Simulation summary

ZnNiO2 in R-3m, no. 166 by r2SCAN+U => energy above hull 61 meV/atom, density 6.86 g/cm³
Y5Co2Si in I4/mcm, no. 140 by r2SCAN => states at the Fermi level 0.62 per eV per atom
(110) Ca6In2O surface in Fm-3m, no. 225, terminated by 2 Ca, with Ca2In2O beneath by r2SCAN => outer atoms move out from slab middle (Ca) -0.10 Å
KLaHgSe3 in Cmcm, no. 63 by r2SCAN+rVV10 => nearest neighbours (Hg–Se) 2.61 Å, nearest neighbours (La–Se) 3.03 Å, nearest neighbours (K–Se) 3.31 Å
Ba2YGaTe5 in Cmc21, electrons by HSE06 + spin-orbit coupling => highest power factor over relaxation time (with a coefficient of at least 100 microvolt per K, 300 K) 4.0 ×10¹⁰ W/(m K² s)
Mg4RuRhIrAu in P2/m, no. 10 by SCAN (remark: doubtful: it includes the strain energy of another functional's geometry) => energy of mixing from Mg4Rh2IrAu and Mg4Ru2IrAu in the R-3m structure 2.642 meV/atom
Ca4AsSe2Cl in I4/mmm, no. 139 by r2SCAN => volume 26.2 Å³ per atom
WMo3 in R-3m, no. 166, neutral Mo vacancy (V_{Mo}), Mo-rich by r2SCAN => unrelaxed formation energy 3.36 eV, change of net moment 0.0 μB
In2AlGaS4 in C2, no. 5 by PBEsol => mean electron mass 0.43 electron masses
Co3NbO8 in P1, no. 1 by r2SCAN+U => net moment 0.00 μB per atom
MnAlPb in I4mm, no. 107 by PBEsol => volume 18.9 Å³ per atom
Mg3CdTe4 in P-43m, no. 215, H in an interstitial position (H_{i}), in the growth that favours it most by r2SCAN+rVV10 with HSE06 band edges => formation energy with Fermi level at valence band top (charge -1) 3.41 eV